BiYSe3 (P21/m), valence-band holes; HSE06 with spin–orbit coupling; Seebeck coefficient at room temperature and a carrier concentration of 1e+18 cm⁻³ 463 μV/K; Seebeck coefficient at room temperature and a carrier concentration of 1e+19 cm⁻³ 267 μV/K; Seebeck coefficient at room temperature and a carrier concentration of 1e+20 cm⁻³ 95 μV/K; Seebeck coefficient at room temperature and a carrier concentration of 1e+21 cm⁻³ 28 μV/K
K2P3 (Fmmm), electrons; r2SCAN with spin–orbit coupling (remark: The undoped crystal's own electrons and holes change the coefficient by 10 μV/K or more up to 10¹⁸ per cm³ at 900 K, and the second set's often at heavier doping and lower temperature too. Those values hang on the gap, and on giving electrons and holes the same relaxation time. r2SCAN usually makes a gap too narrow. HSE06 gives these bands a gap of 1.28 eV); Seebeck coefficient at room temperature and a carrier concentration of 1e+18 cm⁻³ -460 μV/K; Seebeck coefficient at room temperature and a carrier concentration of 1e+19 cm⁻³ -267 μV/K; Seebeck coefficient at room temperature and a carrier concentration of 1e+20 cm⁻³ -106 μV/K; Seebeck coefficient at room temperature and a carrier concentration of 1e+21 cm⁻³ -52 μV/K
WRh2O6 (P42/mnm), conduction electrons; r2SCAN with spin–orbit coupling (remark: The undoped crystal's own electrons and holes change the coefficient by 10 μV/K or more up to 10¹⁹ per cm³ at 300 K, up to 10²⁰ at 600 K and up to 10²⁰ at 900 K, and the second set's often at heavier doping and lower temperature too. Those values hang on the gap, and on giving electrons and holes the same relaxation time. r2SCAN usually makes a gap too narrow. HSE06 gives these bands a gap of 1.21 eV); Seebeck coefficient at room temperature and a carrier concentration of 1e+18 cm⁻³ -27 μV/K; Seebeck coefficient at room temperature and a carrier concentration of 1e+19 cm⁻³ -50 μV/K; Seebeck coefficient at room temperature and a carrier concentration of 1e+20 cm⁻³ -89 μV/K; Seebeck coefficient at room temperature and a carrier concentration of 1e+21 cm⁻³ -50 μV/K
K2LiAlH6 (R-3m), holes; HSE06 with spin–orbit coupling; Seebeck coefficient at room temperature and a carrier concentration of 1e+18 cm⁻³ 568 μV/K; Seebeck coefficient at room temperature and a carrier concentration of 1e+19 cm⁻³ 370 μV/K; Seebeck coefficient at room temperature and a carrier concentration of 1e+20 cm⁻³ 183 μV/K; Seebeck coefficient at room temperature and a carrier concentration of 1e+21 cm⁻³ 59 μV/K
β-BiAgSe2, valence-band holes; HSE06 with spin–orbit coupling; Seebeck coefficient at room temperature and a carrier concentration of 1e+18 cm⁻³ 554 μV/K; Seebeck coefficient at room temperature and a carrier concentration of 1e+19 cm⁻³ 359 μV/K; Seebeck coefficient at room temperature and a carrier concentration of 1e+20 cm⁻³ 187 μV/K; Seebeck coefficient at room temperature and a carrier concentration of 1e+21 cm⁻³ 67 μV/K
MgTeO3 (Pnma), electrons; r2SCAN with spin–orbit coupling; Seebeck coefficient at room temperature and a carrier concentration of 1e+18 cm⁻³ -670 μV/K; Seebeck coefficient at room temperature and a carrier concentration of 1e+19 cm⁻³ -472 μV/K; Seebeck coefficient at room temperature and a carrier concentration of 1e+20 cm⁻³ -277 μV/K; Seebeck coefficient at room temperature and a carrier concentration of 1e+21 cm⁻³ -99 μV/K
Sn2MgF6 (P21/c), conduction electrons; HSE06 with spin–orbit coupling; Seebeck coefficient at room temperature and a carrier concentration of 1e+18 cm⁻³ -556 μV/K; Seebeck coefficient at room temperature and a carrier concentration of 1e+19 cm⁻³ -360 μV/K; Seebeck coefficient at room temperature and a carrier concentration of 1e+20 cm⁻³ -182 μV/K; Seebeck coefficient at room temperature and a carrier concentration of 1e+21 cm⁻³ -57 μV/K
ordered GaSb0.5P0.5 (P-4m2), conduction electrons; r2SCAN with spin–orbit coupling (remark: The undoped crystal's own electrons and holes change the coefficient by 10 μV/K or more up to 10¹⁸ per cm³ at 600 K and up to 10¹⁹ at 900 K, and the second set's often at heavier doping and lower temperature too. Those values hang on the gap, and on giving electrons and holes the same relaxation time. r2SCAN usually makes a gap too narrow. HSE06 gives these bands a gap of 0.68 eV); Seebeck coefficient at room temperature and a carrier concentration of 1e+18 cm⁻³ -274 μV/K; Seebeck coefficient at room temperature and a carrier concentration of 1e+19 cm⁻³ -148 μV/K; Seebeck coefficient at room temperature and a carrier concentration of 1e+20 cm⁻³ -56 μV/K
PtK3H5 (P4/mbm), valence-band holes; HSE06 with spin–orbit coupling; Seebeck coefficient at room temperature and a carrier concentration of 1e+18 cm⁻³ 581 μV/K; Seebeck coefficient at room temperature and a carrier concentration of 1e+19 cm⁻³ 383 μV/K; Seebeck coefficient at room temperature and a carrier concentration of 1e+20 cm⁻³ 194 μV/K; Seebeck coefficient at room temperature and a carrier concentration of 1e+21 cm⁻³ 57 μV/K
kesterite-type ZnAg2GeS4, valence-band holes; HSE06 with spin–orbit coupling; Seebeck coefficient at room temperature and a carrier concentration of 1e+18 cm⁻³ 575 μV/K; Seebeck coefficient at room temperature and a carrier concentration of 1e+19 cm⁻³ 382 μV/K; Seebeck coefficient at room temperature and a carrier concentration of 1e+20 cm⁻³ 217 μV/K; Seebeck coefficient at room temperature and a carrier concentration of 1e+21 cm⁻³ 100 μV/K
NiTiGe (Pnma), valence-band holes; r2SCAN with spin–orbit coupling (remark: The undoped crystal's own electrons and holes change the coefficient by 10 μV/K or more up to 10²¹ per cm³ at 300 K, up to 10²¹ at 600 K and up to 10²¹ at 900 K, and the second set's often at heavier doping and lower temperature too. Those values, of which some even have their sign reversed, hang on the overlap, and on giving electrons and holes the same relaxation time. HSE06 gives these bands no gap); Seebeck coefficient at room temperature and a carrier concentration of 1e+18 cm⁻³ -27 μV/K; Seebeck coefficient at room temperature and a carrier concentration of 1e+19 cm⁻³ -27 μV/K; Seebeck coefficient at room temperature and a carrier concentration of 1e+20 cm⁻³ -21 μV/K; Seebeck coefficient at room temperature and a carrier concentration of 1e+21 cm⁻³ 51 μV/K
gamma-TaON, valence-band holes; r2SCAN with spin–orbit coupling; Seebeck coefficient at room temperature and a carrier concentration of 1e+18 cm⁻³ 705 μV/K; Seebeck coefficient at room temperature and a carrier concentration of 1e+19 cm⁻³ 507 μV/K; Seebeck coefficient at room temperature and a carrier concentration of 1e+20 cm⁻³ 311 μV/K; Seebeck coefficient at room temperature and a carrier concentration of 1e+21 cm⁻³ 127 μV/K